{"compound": "Ti6MnP2", "space_group": "P-62m, No. 189", "system": "(10-10) face, 17.6 Å slab", "method": "PBEsol+DMFT", "γ_el [mJ/(mol K²)]": 41.877}
{"compound": "L21 NbCo2Al", "system": "under biaxial strain of +1.6% in the (001) plane, other dimensions fixed", "method": "PBEsol+DMFT", "γ_el [mJ/(mol K²)]": 30.076}
{"compound": "TiFeNiAl", "space_group": "F-43m, No. 216", "system": "(001)-plane biaxial strain: +1.5%", "method": "PBEsol+DMFT", "γ_el [mJ/(mol K²)]": 13.152}
{"compound": "ZrTiCo2", "space_group": "P42/mmc, No. 131", "method": "PBEsol+DMFT", "γ_el [mJ/(mol K²)]": 21.076}
{"compound": "WRh3", "space_group": "Pm-3m, No. 221", "method": "PBEsol+DMFT", "γ_el [mJ/(mol K²)]": 8.224}
{"compound": "niobium monosulfide (NbS)", "space_group": "P-6m2, No. 187", "method": "PBEsol+DMFT", "γ_el [mJ/(mol K²)]": 3.486}
{"compound": "infinite-layer CaCuO2", "system": "uniaxially strained by +1.5% along [110], zero transverse strain", "method": "PBEsol+DMFT", "γ_el [mJ/(mol K²)]": 3.936}
{"compound": "Cr3Fe", "space_group": "Cmcm, No. 63", "system": "under biaxial strain of -2.4% in the (001) plane, other dimensions fixed", "method": "PBEsol+DMFT", "γ_el [mJ/(mol K²)]": 42.04}
{"compound": "Hf2CoNi", "space_group": "P21/m, No. 11", "method": "PBEsol+DMFT", "γ_el [mJ/(mol K²)]": 7.508}
{"compound": "Mo4CrMn3", "space_group": "P4/mmm", "system": "+1% biaxial strain in the (001) plane", "method": "PBEsol+DMFT", "γ_el [mJ/(mol K²)]": 93.28}
{"compound": "NiVO4", "space_group": "P2/c", "system": "at 4.5 GPa", "method": "PBEsol+DMFT", "γ_el [mJ/(mol K²)]": 31.302}
{"compound": "Co2PtTe6", "space_group": "P-31m, No. 162", "system": "(11-20) face, 13.4 Å slab", "method": "PBEsol+DMFT", "γ_el [mJ/(mol K²)]": 15.282}
{"compound": "VMo3S7Se", "space_group": "Cm", "method": "PBEsol+DMFT", "γ_el [mJ/(mol K²)]": 7.96}
{"compound": "MnRuAs4", "space_group": "P2/m, No. 10", "method": "PBEsol+DMFT", "γ_el [mJ/(mol K²)]": 33.192}
{"compound": "MoCr2Ge", "space_group": "Ama2, No. 40", "system": "(010)-plane biaxial strain: -3%", "method": "PBEsol+DMFT", "γ_el [mJ/(mol K²)]": 7.876}
{"compound": "Pd2Fe7", "space_group": "P-31m, No. 162", "system": "at the lattice parameters of Co2Fe7", "method": "PBEsol+DMFT", "γ_el [mJ/(mol K²)]": 62.118}
{"compound": "Ti4Nb4Mo4CoCu3", "space_group": "P-43m", "method": "PBEsol+DMFT", "γ_el [mJ/(mol K²)]": 59.81}
{"compound": "Ta4NbC4", "space_group": "I4/m, No. 87", "method": "PBEsol+DMFT", "γ_el [mJ/(mol K²)]": 7.371}
{"compound": "Sc2Co3Ga", "space_group": "R-3m, No. 166", "method": "PBEsol+DMFT", "γ_el [mJ/(mol K²)]": 19.530}
{"compound": "CaCo2Si2", "space_group": "I4/mmm, No. 139", "method": "PBEsol+DMFT", "γ_el [mJ/(mol K²)]": 5.510}
{"compound": "TaVS5", "space_group": "P-1, No. 2", "method": "PBEsol+DMFT", "γ_el [mJ/(mol K²)]": 12.950}
{"compound": "Al3Rh2", "space_group": "P-3m1, No. 164", "method": "PBEsol+DMFT", "γ_el [mJ/(mol K²)]": 7.180}
{"compound": "Zr2Cr2CN3", "space_group": "Imm2, No. 44", "method": "PBEsol+DMFT", "γ_el [mJ/(mol K²)]": 24.096}
{"compound": "Nb3Hg2", "space_group": "I4/mmm, No. 139", "method": "PBEsol+DMFT", "γ_el [mJ/(mol K²)]": 7.055}